Calculated properties

| Formula | Symmetry | System | Functional | Remark | Surface energy per unit area [J/m2] |
|---|---|---|---|---|---|
| CsO4Br | I41/amd, #141 | (001) surface, 11.1 Å thick film | BLYP | doubtful: it includes the strain energy of another functional's geometry | 0.03 |
| Zr2CuGe4 | Cmcm | (061) surface | DFT-r2SCAN | - | 1.37 |
| Cu2Si | Immm | (001) surface, ending in half a plane of Si over Cu | DFT-r2SCAN | - | 1.34 |
| In3GaO6 | R-3, #148 | (12-32) surface | DFT-r2SCAN | - | 1.40 |
| MgFe4Sn6 | I-42m, #121 | (001) surface, 9.5 Å thick film | optB88-vdW | doubtful: it includes the strain energy of another functional's geometry | 0.87 |
| TiGe2O6 | C2/c, #15 | (100) surface | DFT-r2SCAN | - | 0.66 |
| Y3Ir2NiAl3 | P-62m | (10-10) surface, 6.0 Å film | HSEsol | doubtful: it includes the strain energy of another functional's geometry | 1.71 |
| ScTe | P63/mmc, #194 | (11-20) surface, 6.1 Å thick film | DFT-r2SCAN | - | 0.72 |
| PdAuIn2 | P-3m1 | (0001) surface, ending in half a plane of Au over In | DFT-r2SCAN | - | 1.14 |
| AgCo2NiF8 | Cmmm, #65 | (100) surface, 9.9 Å thick film | DFT-HSE06 | not the ground state; doubtful: it includes the strain energy of another functional's geometry | 0.48 |
| YZrCo2 | P4/mmm, #123 | (110) surface, 6.8 Å thick film | HSE12s | doubtful: it includes the strain energy of another functional's geometry | 1.59 |
| Hg2CdTe2Se | Cmc21 | (010) surface | DFT-r2SCAN | - | 0.18 |
| Ca7GaIr16O48 | Cm, #8 | (010) surface | DFT-r2SCAN | may be polar | 0.68 |
| beta-YF3 | - | (111) surface | DFT-r2SCAN | - | 0.79 |
| ZrRh3B | Pm-3m, #221 | (111) surface | DFT-r2SCAN | - | 2.19 |
| SbO2 | C2, #5 | (101) surface | DFT-r2SCAN | may be polar | 0.46 |